Calculated properties

compound, space group, theory, result
MgHfIr₂, P4/mmm, r²SCAN, colour CIELAB (L*) 80; colour CIELAB (a*) 0.00; colour CIELAB (b*) 11; colour CIELAB (C*) 11
Nb₃V₈Pt, R3m, r²SCAN, colour CIELAB (L*) 83; colour CIELAB (a*) -1; colour CIELAB (b*) 4; colour CIELAB (C*) 5
Ta₂Nb₁₀RuAu₃, Pmmm, r²SCAN, colour CIELAB (L*) 85; colour CIELAB (a*) -1; colour CIELAB (b*) 0.00; colour CIELAB (C*) 1
Ta₂MoCo, Fm-3m, r²SCAN, colour CIELAB (L*) 81; colour CIELAB (a*) -1; colour CIELAB (b*) 0.00; colour CIELAB (C*) 1
SrAg₂Au₄, I4/mmm, r²SCAN, colour CIELAB (L*) 87; colour CIELAB (a*) -5; colour CIELAB (b*) 16; colour CIELAB (C*) 17
CaScMg₂Au₄, R-3m, r²SCAN, colour CIELAB (L*) 85; colour CIELAB (a*) 0.00; colour CIELAB (b*) 13; colour CIELAB (C*) 13
Pt₉CuIn₂, P4/mmm, r²SCAN, colour CIELAB (L*) 85; colour CIELAB (a*) -2; colour CIELAB (b*) 6; colour CIELAB (C*) 6
Y₂Pd₅Cu₅, Pmmm, r²SCAN, colour CIELAB (L*) 83; colour CIELAB (a*) 0.00; colour CIELAB (b*) 2; colour CIELAB (C*) 2
La₅Pd₂Ge₅, C2/m, r²SCAN, colour CIELAB (L*) 74; colour CIELAB (a*) 1; colour CIELAB (b*) -1; colour CIELAB (C*) 2
Ca2ZnAl2, Immm, r²SCAN, colour CIELAB (L*) 83; colour CIELAB (a*) 0.00; colour CIELAB (b*) 4; colour CIELAB (C*) 4
Ti2NbAl, Cmcm, r²SCAN, colour CIELAB (L*) 79; colour CIELAB (a*) 0.00; colour CIELAB (b*) 1; colour CIELAB (C*) 1
Cu₂TiGa, Fm-3m, r²SCAN, colour CIELAB (L*) 68; colour CIELAB (a*) 4; colour CIELAB (b*) 2; colour CIELAB (C*) 4
Nb₂OsB₂, P4/mnc, r²SCAN, colour CIELAB (L*) 78; colour CIELAB (a*) 2; colour CIELAB (b*) 4; colour CIELAB (C*) 4
antiperovskite PdCu₃N, -, r²SCAN, colour CIELAB (L*) 75; colour CIELAB (a*) -1; colour CIELAB (b*) -1; colour CIELAB (C*) 1
CaPt₄Bi, F-43m, r²SCAN, colour CIELAB (L*) 76; colour CIELAB (a*) 8; colour CIELAB (b*) -4; colour CIELAB (C*) 9
La2CuAu, Pmc21, r²SCAN, colour CIELAB (L*) 80; colour CIELAB (a*) 2; colour CIELAB (b*) 11; colour CIELAB (C*) 12
ScMg₂Sn₂, Cmcm, r²SCAN, colour CIELAB (L*) 85; colour CIELAB (a*) 1; colour CIELAB (b*) 1; colour CIELAB (C*) 1
La₂MgZn₄Al₃, P-4m2, r²SCAN, colour CIELAB (L*) 81; colour CIELAB (a*) 1; colour CIELAB (b*) 0.00; colour CIELAB (C*) 1
RbTl₄F₁₂, Im-3m, r²SCAN, colour CIELAB (L*) 4; colour CIELAB (a*) 21; colour CIELAB (b*) -14; colour CIELAB (C*) 25
Ag₂GaAl₆, Immm, r²SCAN, colour CIELAB (L*) 92; colour CIELAB (a*) 0.00; colour CIELAB (b*) -1; colour CIELAB (C*) 1
HoAu₄, I4/m, r²SCAN, colour CIELAB (L*) 81; colour CIELAB (a*) -2; colour CIELAB (b*) 3; colour CIELAB (C*) 4
ZrNbAl, I4/mmm, r²SCAN, colour CIELAB (L*) 76; colour CIELAB (a*) 3; colour CIELAB (b*) -3; colour CIELAB (C*) 4
V₅RhIr₄, P4/mmm, r²SCAN, colour CIELAB (L*) 83; colour CIELAB (a*) -1; colour CIELAB (b*) -2; colour CIELAB (C*) 2
Hf₄RhCu, P4/mmm, r²SCAN, colour CIELAB (L*) 78; colour CIELAB (a*) 1; colour CIELAB (b*) 1; colour CIELAB (C*) 1
Cu₆Zn₈Si, R-3, r²SCAN, colour CIELAB (L*) 85; colour CIELAB (a*) 1; colour CIELAB (b*) 9; colour CIELAB (C*) 9
CaMg₈Ni₄, I4/mmm, r²SCAN, colour CIELAB (L*) 81; colour CIELAB (a*) -1; colour CIELAB (b*) -9; colour CIELAB (C*) 9
La₂TeI₂, R-3m, r²SCAN+rVV10, colour CIELAB (L*) 53; colour CIELAB (a*) 1; colour CIELAB (b*) 19; colour CIELAB (C*) 19
RhAg₂Au₈, C2/m, r²SCAN, colour CIELAB (L*) 85; colour CIELAB (a*) 2; colour CIELAB (b*) 10; colour CIELAB (C*) 10
EuNpP₂, R-3m, r²SCAN, colour CIELAB (L*) 64; colour CIELAB (a*) 3
LaIn₂Sn, P4/mmm, r²SCAN, colour CIELAB (L*) 88; colour CIELAB (a*) -1; colour CIELAB (b*) 6; colour CIELAB (C*) 6
Ba3Zn3Ge2, Cmcm, r²SCAN, colour CIELAB (L*) 72; colour CIELAB (a*) 3; colour CIELAB (b*) 1; colour CIELAB (C*) 3
Mg₂NiAuN, P4/mmm, r²SCAN, colour CIELAB (L*) 82; colour CIELAB (a*) -3; colour CIELAB (b*) 2; colour CIELAB (C*) 3